Simulation summary

RPBE predicts that TaC (F-43m) has a unit cell volume of 114.6 Å³ and a number of formula units Z of 4.
r2SCAN predicts that BaHgO2 (R-3m) has a unit cell volume (hexagonal axes, Z = 3) of 286.0 Å³ and a volume per atom of 23.83 Å³.
PBEsol predicts that Al₄NP₂Sb (No. 46) has a unit cell volume of 613.7 Å³ and a number of atoms in the cell of 32.
PET-OMAD-S+D3(BJ) (machine-learned potential) gives K₃As (tripotassium arsenide) (No. 194) a volume of the conventional unit cell of 268.4 Å³ and a number of atoms in the cell of 8.
r2SCAN gives KMn4O8 (Cm) a unit cell volume of 277.2 Å³ and a number of formula units Z of 2.
r2SCAN+rVV10 gives FeNbScSi₂ (No. 12) a unit-cell volume of 300.7 Å³ and a number of atoms in the cell of 20.
rigid-ion Morse (force field) gives GeSiO₄ (No. 82) (remark: doubtful) a unit cell volume of 226.4 Å³, a number of atoms in the cell of 12 and a volume per atom of 18.86 Å³.
PBEsol predicts that Ga₂Mo (No. 180) has a cell volume V of 313.8 Å³, a number of atoms in the cell of 18 and a volume per atom of 17.43 Å³.